Compound & Functional & Remark & Vibrational entropy at 300 K [k_B per atom] & Zero-point energy [meV atom⁻¹] \\
\hline
amorphous 38.9Al2O3–31.9SiO2–29.2CaO (mol%) & r2SCAN+rVV10 & a learned potential made the glass & 1.82 & 89.2 \\
Fe65Hf19B16 metallic glass & r²SCAN & a learned potential made the glass & 3.46 & 43.2 \\
amorphous 71SnO2–16WO3–13ZnO (mol%) & r2SCAN+rVV10 & a learned potential made the glass & 2.43 & 69.4 \\
amorphous 62HfO2–38TiO2 (mol%) & r2SCAN+rVV10 & a learned potential made the glass & 2.29 & 70.7 \\
amorphous 76.5SiO2–23.5La2O3 (mol%) & r2SCAN+rVV10 & a learned potential made the glass & 2.20 & 85.5 \\
amorphous In63Ga29Sn8 oxide & r2SCAN+rVV10 & a learned potential made the glass & 2.56 & 63.8 \\
amorphous 83.5Ta2O5–16.5TiO2 (mol%) & r2SCAN+rVV10 & a learned potential made the glass & 2.43 & 72.0 \\
amorphous Zn56Si30Sn14 oxide & r2SCAN+rVV10 & a learned potential made the glass & 2.36 & 76.4 \\
amorphous 62.4SiO2–15.6B2O3–16.2ZnO–5.8CaO (mol%) & r2SCAN+rVV10 & a learned potential made the glass & 1.88 & 104 \\
amorphous Ge31Sb11S58 & r2SCAN+rVV10 & a learned potential made the glass & 3.99 & 37.5 \\
amorphous Si55Y40B5 oxide & r2SCAN+rVV10 & a learned potential made the glass & 2.02 & 89.2 \\
amorphous 85.7TiO2–14.3Bi2O3 (mol%) & r2SCAN+rVV10 & a learned potential made the glass & 2.39 & 68.6 \\
amorphous Ta52Ti21Ge20Nb7 oxide & r2SCAN+rVV10 & a learned potential made the glass & 2.35 & 74.0 \\
a-C79B12H9 (ρ = 2.801 g/cm³) & r2SCAN+rVV10 & a learned potential made the glass; the glass is under strong stress & 0.510 & 177 \\
a-C51H49 (ρ = 1.536 g/cm³) & r2SCAN+rVV10 & a learned potential made the glass & 0.760 & 234 \\
amorphous Si89La11 oxynitride with 21% N & r2SCAN+rVV10 & a learned potential made the glass & 1.71 & 101 \\
amorphous 19Ta2O5–36.9ZrO2–29.8HfO2–14.3SiO2 (mol%) & r2SCAN+rVV10 & a learned potential made the glass & 2.33 & 73.5 \\
a-Ge22Se66S7Te5 & r2SCAN+rVV10 & a learned potential made the glass & 4.87 & 28.6 \\
a-B68C32 (ρ = 1.972 g/cm³) & r2SCAN+rVV10 & a learned potential made the glass & 0.920 & 127 \\
amorphous 47.1Ta2O5–29.4ZrO2–23.5TiO2 (mol%) & r2SCAN+rVV10 & a learned potential made the glass & 2.35 & 71.9 \\
a-Sb24Ge14Te62 & r2SCAN+rVV10 & a learned potential made the glass & 5.93 & 18.0 \\
a-Al0.62Si0.38O0.676N0.676 & r2SCAN+rVV10 & a learned potential made the glass & 1.42 & 99.5 \\
amorphous Ta57Ga31Hf12 oxide & r2SCAN+rVV10 & a learned potential made the glass & 2.42 & 71.4 \\
Fe54Ni18P18B10 metallic glass & r²SCAN & a learned potential made the glass & 3.20 & 45.4 \\